Computed values

Crystal  Space group  Theory  Result
C20H28N6O6  P-1, #2  r2SCAN+rVV10  nearest neighbours (H–N) 1.01 Å; nearest neighbours (H–O) 1.02 Å; nearest neighbours (C–H) 1.08 Å; nearest neighbours (C–O) 1.22 Å; nearest neighbours (C–N) 1.33 Å
Cs4CuSb2Br12  C2/m, #12  r2SCAN+U+rVV10  nearest neighbours (Cu–Br) 2.51 Å; nearest neighbours (Sb–Br) 2.64 Å; nearest neighbours (Cs–Br) 3.77 Å
Cu3Ag2Zn4  C2/m  DFT (r2SCAN)  nearest neighbours (Cu–Cu) 2.56 Å; nearest neighbours (Zn–Zn) 2.56 Å; nearest neighbours (Cu–Zn) 2.63 Å; nearest neighbours (Ag–Zn) 2.67 Å
La5CuIn4  P4/mmm, #123  DFT (r2SCAN)  nearest neighbours (La–Cu) 3.17 Å; nearest neighbours (La–In) 3.43 Å
anti-ThCr2Si2-type Er2BiO2  -  DFT (r2SCAN)  nearest neighbours (Er–O) 2.20 Å; nearest neighbours (Er–Bi) 3.52 Å
LaScMg4  Cm, #8  DFT (r2SCAN)  nearest neighbours (Mg–Mg) 2.97 Å; nearest neighbours (La–Mg) 3.28 Å; nearest neighbours (Sc–Mg) 3.28 Å
Cs2SrCuBr6  P4/mmm, #123  r2SCAN+rVV10  nearest neighbours (Cu–Br) 2.35 Å; nearest neighbours (Sr–Br) 2.86 Å; nearest neighbours (Cs–Br) 3.76 Å
Ba2Pt3AgSn4  P-4m2, #115  DFT (r2SCAN)  nearest neighbours (Pt–Sn) 2.70 Å; nearest neighbours (Ag–Sn) 2.76 Å; nearest neighbours (Ba–Pt) 3.58 Å
RbPHS3  C2/m  DFT (r2SCAN)  nearest neighbours (H–S) 1.64 Å; nearest neighbours (P–S) 1.98 Å; nearest neighbours (Rb–S) 3.52 Å
Y6Cu2Al  Immm  DFT (r2SCAN)  nearest neighbours (Cu–Cu) 2.41 Å; nearest neighbours (Y–Cu) 2.77 Å; nearest neighbours (Y–Al) 3.07 Å
La3AuAl3  C2/m, #12  DFT (r2SCAN)  nearest neighbours (Al–Al) 2.64 Å; nearest neighbours (Au–Al) 2.69 Å; nearest neighbours (La–Al) 3.24 Å
Sr3Au3Sn  C2/m  DFT (r2SCAN)  nearest neighbours (Au–Sn) 2.74 Å; nearest neighbours (Au–Au) 2.89 Å; nearest neighbours (Sr–Au) 3.29 Å
Hg2PuCl8  P-1, #2  r2SCAN+rVV10  nearest neighbours (Hg–Cl) 2.39 Å; nearest neighbours (Pu–Cl) 2.57 Å
Mg13Fe  C2/m, #12  DFT (r2SCAN)  nearest neighbours (Mg–Fe) 2.82 Å; nearest neighbours (Mg–Mg) 2.92 Å
Hf3NiRhAuAl3  P-6, #174  DFT (r2SCAN)  nearest neighbours (Ni–Al) 2.45 Å; nearest neighbours (Hf–Rh) 2.71 Å; nearest neighbours (Au–Al) 2.72 Å
Ti9Cr4Fe  P63/mmc, #194  DFT (r2SCAN)  nearest neighbours (Ti–Fe) 2.36 Å; nearest neighbours (Cr–Cr) 2.50 Å; nearest neighbours (Ti–Cr) 2.68 Å